First-principles data

Rb2GeCl6 (#225); r2SCAN+SOC; valence split off energy 0.070 eV; valence spin splitting 0.00 meV; valence spin splitting coefficient α 0.00 eV Å; conduction spin splitting 0.00 meV; conduction spin splitting coefficient α 0.00 eV Å
strontium gold phosphide Sr8AuP5 (#82); r2SCAN+rVV10 shifted to the HSE06 gap; refractive index at 589 nm (across c) 3.87; refractive index at 589 nm (along c) 3.49
BiSbSe3 (Pnma); r2SCAN+rVV10; exfoliation energy without relaxing the layer 30.8 meV/Å²; layer spacing in the crystal 5.95 Å; shortest contact between layers 3.49 Å
Cr2(PO4)3 (#148); r2SCAN+U; plasma frequency 0.70 eV; rms Fermi velocity 0.94 ×10⁵ m/s; resistivity times mean free path 103 ×10⁻¹⁶ Ω m²; lowest plasma frequency 0.59 eV; highest plasma frequency 0.75 eV; resistivity times mean free path along best axis 91.8 ×10⁻¹⁶ Ω m²
K2Mn(SO4)F3 (Pbcn); r2SCAN+U; field gradient Vzz (K) 1.40 ×10²¹ V/m²; field gradient's asymmetry (K) 0.74; quadrupole coupling size (K) 2.04 MHz; highest NQR line (K) 1.11 MHz; field gradient Vzz (Mn) 5.78 ×10²¹ V/m²; field gradient's asymmetry (Mn) 0.77
Ba2MgB6O12 (#148); r2SCAN with HSE06 band edges (remark: only lower bounds); p type limit above valence band 1.58 eV; n type limit below conduction band 1.56 eV
B1 LiF (100)/NaCl-type KI (110) stack; r2SCAN+rVV10; work of separation 0.203 J/m²; shortest distance across 2.78 Å; interface dipole -0.0585 eV
YGa2 on AlGaN2(0001); r2SCAN with HSE06 band edges (remark: this method failed its lab check); electron barrier 1.76 eV; hole barrier 2.43 eV
Cd2ZnSe2S (#36), vacancy on the Se sublattice (VSe); r2SCAN+rVV10 with HSE06 band edges; transition level above valence band (+2/0) 0.87 eV; transition level below conduction band (+2/0) 1.16 eV
intermetallic Ba2Ca3Al5Sn (#187); r2SCAN meta-GGA; electrons per atom (filled shells, Sn 5p) 4.2; band centre from the Fermi level (filled shells, Sn 5p) -1.32 eV
K2CdPuS4 (P2/m); HSE06 hybrid DFT; calculated band gap 1.38 eV
C4H5N3S (#2); r2SCAN+rVV10; elastic constant (C45) 0.5 GPa; elastic constant (C46) 0.5 GPa; elastic constant (C56) 1.1 GPa
tetragonal AgTaO3, (100)-oriented surface, 8.3 Å thin film; HSE06 hybrid DFT; surface electron affinity 3.50 eV
intermetallic NdNi4Ag (#216); PET-OMat-S (machine-learned potential); volume 14.7 Å³/atom
glassy O-La (40 at.% La, balance O), Sr at the La position (SrLa), avg. over sites; HSE06 hybrid DFT (remark: this method failed its lab check; a learned potential made the glass); transition level above valence band (0/-1) 0.81 eV; transition level below conduction band (0/-1) 3.95 eV
La2O2Te (#139), O-on-Te antisite defect (OTe); r2SCAN with HSE06 band edges; transition level above valence band (+2/0) 0.59 eV; transition level below conduction band (+2/0) 2.18 eV; transition level above valence band (0/-1) 2.48 eV; transition level below conduction band (0/-1) 0.30 eV
hafnium tin oxide Hf3SnO8 (#2); r2SCAN+rVV10; bulk modulus 209 GPa
niobium carbide NbC (#194); r2SCAN meta-GGA; elastic constant (C11) 572 GPa; elastic constant (C12) 168 GPa; elastic constant (C13) 193 GPa; elastic constant (C33) 547 GPa; elastic constant (C44) 150 GPa
CsCdAsCl6 (#149); r2SCAN+rVV10; volume 32.7 Å³/atom
MgHg5Se4Te2 (#157); r2SCAN meta-GGA; lowest optical phonon at the zone centre (negative if imaginary) 17.48 cm⁻¹
Mg5Pt6In (Immm); r2SCAN meta-GGA; interband ε2 (0.5 eV) 28; interband ε2 (0.75 eV) 20; interband ε2 (1 eV) 21; interband ε2 (1.25 eV) 18; interband ε2 (1.5 eV) 17; interband ε2 (2 eV) 15
Zn4MnTe5 (I-4); r2SCAN+rVV10 shifted to the HSE06 gap; refractive index at long wavelengths 2.69; electronic permittivity 7.26; refractive index at 589 nm 2.97; birefringence at long wavelengths 0.001; birefringence at 589 nm 0.002; onset of direct absorption at 1 per μm 2.57 eV
Mg2Hg2OF6 (#227); r2SCAN meta-GGA; density 7.03 g/cm³; energy above competing phases -38 meV/atom; cohesive energy 3.79 eV/atom
rhombohedral RbPrSe2 (10-14)/marcasite-type OsSb2 (110) stack; r2SCAN+rVV10; work of separation 0.52 J/m²; shortest distance across 2.74 Å; interface dipole -0.96 eV